First-principles data

At the r²SCAN level, MnNiAs (space group P-62m) shows a Ni quadrupolar coupling magnitude of 5.57 MHz and a frequency of the uppermost Ni NQR line of 2.79 MHz.
At the r²SCAN level, NaLaTiO4 (space group P4/nmm) shows a La quadrupolar coupling magnitude of 70.6 MHz, a frequency of the uppermost La NQR line of 15.1 MHz, an electric field gradient Vzz at Ti of 2.38 ×10²¹ V/m², an asymmetry parameter η of the Ti EFG tensor of 0.00, a Ti quadrupolar coupling magnitude of 14.2 MHz and a frequency of the uppermost Ti NQR line of 3.04 MHz.